Simulation summary

formula, symmetry, case, method, result
Y2NBr2Cl, "C2/m, no. 12", temp. 600 K, r²SCAN+rVV10, "median phonon group velocity (heat-carrying modes, minimum-κ direction) 1.3 km/s; median relaxation time τ of the heat carriers in the most thermally resistive direction 11 ps"
Na2PdC2, "P-3m1, no. 164", temp. 300 K, DFT-r2SCAN, "median phonon group velocity (heat-carrying modes, minimum-κ direction) 1.6 km/s"
CdCl2-type NiI2, "R-3m, no. 166", temp. 600 K, r²SCAN+U+rVV10, "median phonon group velocity (heat-carrying modes, minimum-κ direction) 1.1 km/s; median relaxation time τ of the heat carriers in the most thermally resistive direction 16 ps"
ErSeI, "Pmmn, no. 59", temp. 600 K, r²SCAN+rVV10, "median phonon group velocity (heat-carrying modes, minimum-κ direction) 0.80 km/s; median relaxation time τ of the heat carriers in the most thermally resistive direction 8.5 ps"